compound & space group & method & remark & result \\
\hline
HgZnO2 & Cmmm & MACE-MPA-0 (machine-learned potential) & - & cell volume V 256.0 Å³; number of formula units Z 4 \\
dhcp palladium & - & LAK & - & cell volume V 65.50 Å³; number of atoms in the cell 4 \\
orthorhombic LaGaO3 & Pnma & PET-MAD-S 1.6 (machine-learned potential) & - & cell volume V (Z = 4) 235.9 Å³; volume per atom 11.79 Å³ \\
ZrTi6PtSi8 & Pm & PET-OMAD-S (machine-learned potential) & - & cell volume V 237.6 Å³; number of atoms in the cell 16 \\
ordered AuCl0.5Br0.5 & Amm2 & PBEsol & - & cell volume V (8 atoms) 166.6 Å³ \\
Al2B & P-3m1 & HSE06 & - & cell volume V 76.32 Å³; number of atoms in the cell 6 \\
Cu4Sn2Se3STe2 & P1 & MACE-MPA-0+D3(BJ) (machine-learned potential) & - & cell volume V 286.5 Å³; number of atoms in the cell 12 \\
InScO3 & Cm & PBEsol & - & cell volume V (20 atoms) 251.5 Å³; volume per atom 12.57 Å³ \\
PbGe2S3 & Cmc21 & vdW-DF3-opt2 & - & cell volume V 546.7 Å³; number of atoms in the cell 24 \\
Al2SbBi & P-4m2 & r2SCAN+SOC & - & cell volume V 123.1 Å³; number of atoms in the cell 4 \\
CdIn2HfO6 & P-6m2 & SevenNet-l3i5 (machine-learned potential) & - & cell volume V (10 atoms) 142.7 Å³; volume per atom 14.27 Å³ \\
ZnSn2 & Fm-3m & PET-OMat-S (machine-learned potential) & - & cell volume V (Z = 4) 309.8 Å³ \\
B2NAs & Pm & PBEsol & - & cell volume V (12 atoms) 121.5 Å³ \\
Al4GeC2 & C2/m & r2SCAN & - & cell volume V 229.7 Å³; number of formula units Z 2 \\
ScHfCu2 & P4/mmm & PBEsol & - & cell volume V 65.94 Å³; number of atoms in the cell 4; volume per atom 16.49 Å³ \\
ZnSiTe3 & C2/m & r2SCAN & - & cell volume V 710.8 Å³; number of formula units Z 4 \\
K3TlCl4 & Pm-3m & SevenNet-l3i5 (machine-learned potential) & - & cell volume V (8 atoms) 267.3 Å³ \\
IrSn2 & Fm-3m & LDA & - & cell volume V 248.6 Å³; number of formula units Z 4 \\
w-aluminium nitride & - & PET-OMat-S (machine-learned potential) & - & cell volume V (Z = 2) 42.53 Å³ \\
BaPdAs & P-6m2 & SOGGA & - & cell volume V (3 atoms) 74.88 Å³ \\
NbMoRuPt & F-43m & vdW-DF3-opt1 & - & cell volume V (16 atoms) 246.6 Å³ \\
FeSi-type ruthenium monosilicide & P213 & LDA & - & cell volume V 102.2 Å³; number of formula units Z 4 \\
SrPd2SiAs & I4mm & LDA & - & cell volume V (10 atoms) 181.7 Å³ \\
Ba2SnO2Te2 & P21/m & PBEsol & - & cell volume V 443.4 Å³; number of formula units Z 2 \\
Ga2NSb & R3m & CHGNet 0.3.0 (machine-learned potential) & doubtful: it relaxed to a cell whose proportions differ from the given one's by over 8% & cell volume V (hexagonal axes) 222.0 Å³; number of formula units Z 3 \\
YScZn2 & Fm-3m & r2SCAN & - & cell volume V (Z = 4) 329.3 Å³ \\
Mg2SSe & R3m & PET-OMat-S (machine-learned potential) & - & cell volume V (hexagonal axes) 299.8 Å³; number of formula units Z 3 \\
anti-ThCr2Si2-type Er2BiO2 & - & r2SCAN & - & cell volume V 204.5 Å³; number of formula units Z 2 \\
LaOCl (lanthanum oxide chloride) & P4/nmm & PBEsol & - & cell volume V 113.3 Å³; number of atoms in the cell 6; volume per atom 18.89 Å³ \\
ordered Pd2Ge0.5Si0.5 & P4/mmm & HSE06 & - & cell volume V 94.95 Å³; number of atoms in the cell 6 \\
HfTa2MoC4 & R3m & MACE-MPA-0 (machine-learned potential) & - & cell volume V (hexagonal axes, 24 atoms) 270.1 Å³ \\
Ti2IrRhCo2Al2 & P-4m2 & r2SCAN & - & cell volume V (Z = 1) 107.1 Å³ \\